crystal  symmetry  method  result
CuAg3Cl8  No. 12  r2SCAN+U+rVV10  mean Bader basin volume V_Bader of Ag 17.0 Å3; mean Bader basin volume V_Bader of Cu 11.3 Å3; mean Bader basin volume V_Bader of Cl 27.1 Å3
C8H18N4O5  No. 5  r2SCAN+rVV10  mean Bader basin volume V_Bader of C 7.3 Å3; mean Bader basin volume V_Bader of H 4.7 Å3; mean Bader basin volume V_Bader of O 15.5 Å3; mean Bader basin volume V_Bader of N 13.0 Å3
Co(C2H8N2)(C2O4)  No. 2  r2SCAN+rVV10  mean Bader basin volume V_Bader of N 13.0 Å3; mean Bader basin volume V_Bader of H 4.8 Å3; mean Bader basin volume V_Bader of Co 9.7 Å3; mean Bader basin volume V_Bader of C 6.0 Å3; mean Bader basin volume V_Bader of O 15.3 Å3
MgSc2O  No. 160  r²SCAN  mean Bader basin volume V_Bader of Sc 14.9 Å3; mean Bader basin volume V_Bader of Mg 20.5 Å3; mean Bader basin volume V_Bader of O 12.4 Å3